[r2SCAN+rVV10] monoclinic Cs6InAs3 [#11]: conduction-band effective mass = 0.32 m_0
[r2SCAN+rVV10] monoclinic LaAc5P6 [#12]: conduction-band effective mass = 0.19 m_0
[SCAN] Na2GaH5 [P4/mmm]: conduction-band effective mass = 0.38 m_0
[PBEsol] rhombohedral CaGa2As2O7 [#155]: conduction-band effective mass = 1.58 m_0
[r2SCAN+rVV10] tetragonal RbI2 [#139]: conduction-band effective mass = 0.81 m_0
[r2SCAN] monoclinic Rb6Cu2O5 [#8]: conduction-band effective mass = 12.00 m_0
[r2SCAN+rVV10] monoclinic C3H2Cl3N3 [#14]: conduction-band effective mass = 3.70 m_0
[LDA] Zn3Se2Te [I-4m2]: conduction-band effective mass = 0.07 m_0
[r2SCAN] trigonal HgTiMoO6 [#143]: conduction-band effective mass = 1.20 m_0
[r2SCAN+U] hexagonal Ce3WO6Cl3 [#176]: conduction-band effective mass = 6.10 m_0
[r2SCAN] trigonal Ba3ZnPu2O9 [#164]: conduction-band effective mass = 30.00 m_0
[PBEsol+D3(BJ)] orthorhombic B4PAsSb2 [#25] (remark: doubtful: the gap is so narrow that the bands may be inverted): conduction-band effective mass = 0.33 m_0
[r2SCAN] monoclinic Cs2Ca2P6O18·2H2O [#14]: conduction-band effective mass = 0.52 m_0
[HSE06 with spin-orbit coupling where it matters, over all directions] rhombohedral ordered Hg0.5Zn0.5O [#166]: conduction-band effective mass = 0.38 m_0
[r2SCAN+rVV10] KUSe3S [P21/m]: conduction-band effective mass = 30.00 m_0
[r2SCAN+rVV10] C26H30N8O6S2 [P-1]: conduction-band effective mass = 19.00 m_0
[r2SCAN+rVV10] 2H-tungsten disulfide: conduction-band effective mass = 0.56 m_0
[r2SCAN] rhombohedral Li3Sc3RhO8 [#166]: conduction-band effective mass = 8.50 m_0
[r2SCAN+rVV10] monoclinic LiTlCdTe2 [#12]: conduction-band effective mass = 0.34 m_0
[r2SCAN] tetragonal Na2ZnCdAs2 [#115]: conduction-band effective mass = 0.07 m_0
[r2SCAN] cubic Y2Tc2O7 [#227]: conduction-band effective mass = 4.60 m_0
[r2SCAN+rVV10] rhombohedral Cs4KCuSb2 [#166]: conduction-band effective mass = 0.25 m_0
[PBEsol] monoclinic Cd5Pb3S7Te [#8]: conduction-band effective mass = 0.44 m_0
[r2SCAN] triclinic LiNpVO6 [#2]: conduction-band effective mass = 5.90 m_0